DFT results

Crystal  Space group  Method  Ti–Mn nearest-neighbor distance [Å]  Ti–P nearest-neighbor distance [Å]
Ti₆MnP₂  P6̄2m, hexagonal  DFT-r2SCAN  2.41  2.57